DFT (r2SCAN) run on Pr3Co3Ga in Cmcm, orthorhombic finished: field gradient Vzz (Ga) = -5.74 ×10²¹ V/m², field gradient's asymmetry (Ga) = 0.90, quadrupole coupling size (Ga) = 23.7 MHz, highest NQR line (Ga) = 13.4 MHz